Calculated properties

compound & space group & case & theory & remark & result \\
\hline
C1 Nb3 Se3 & P2$_{1}$/m & - & DFT-r2SCAN & - & ε$_{2}$^inter(3 eV) 9.7; ε$_{2}$^inter(5 eV) 12 \\
Ga1 Hf2 Sb3 & P$\bar{4}$m2 & - & DFT-r2SCAN & - & EFG V$_{zz}$ (Hf) 4.06 ×10²¹ V/m²; asymmetry parameter η of the Hf EFG tensor 0.84; magnitude of the Hf quadrupole coupling constant 331 MHz; Hf NQR frequency ν$_{NQR}$ (highest line) 65.5 MHz; EFG V$_{zz}$ (Ga) -11.0 ×10²¹ V/m²; asymmetry parameter η of the Ga EFG tensor 0.00 \\
Au3 F12 La1 & R$\bar{3}$c & - & DFT-r2SCAN & - & average LO phonon energy 37 meV \\
orthorhombic MoO$_{3}$(100) contacted by orthorhombic YGe$_{3}$(021) & - & - & r2SCAN+rVV10 with HSE06 band edges & this method failed a lab check: a barrier's change between two metals on one substrate & n-type SBH 0.261 eV; p-type SBH 2.94 eV \\
Ag1 Au1 Ga2 Se4 & I$\bar{4}$ & uniaxial strain ∥ [100]: +2.25%, transverse dimensions constant & r2SCANh & - & calculated smallest direct gap 0.701 eV \\
Al2 Au4 Y3 & Amm2 & - & DFT-r2SCAN & - & product of resistivity and electron mean free path along the least favourable axis 26.9 ×10⁻¹⁶ Ω m² \\
Ga3 Pt1 Y1 & I4mm & - & DFT-r2SCAN & - & EFG V$_{zz}$ (Y) 5.31 ×10²¹ V/m²; asymmetry parameter η of the Y EFG tensor 0.00 \\
A-type europium(III) oxide & - & - & DFT-r2SCAN & - & average electron effective mass 18.00 m₀ \\